## Sn5SbTe4 in I4/m
r2SCAN+rVV10 results
R at λ = 450 nm: 75 %
R at λ = 550 nm: 70 %
R at λ = 633 nm: 78 %
R at λ = 650 nm: 78 %

## monoclinic FeGa3O6 in P21/m, (100) surface, slab: large
the study of adsorption in HSE06+D4 (starting from r2SCAN's structures) results
adsorption energy E_ads of OOH calculated using HSE06 with the D4 dispersion correction: 4.32 eV
adsorption energy E_ads of H2O calculated using HSE06 with the D4 dispersion correction: -0.66 eV
OOH adsorption energy minus H2O adsorption energy using HSE06 with Grimme's D4 dispersion correction: 4.99 eV